compound  space group  functional  volume of the unit cell (Z = 4) [Å³]
Cs4F3O2  No. 15  r2SCAN+rVV10  892.4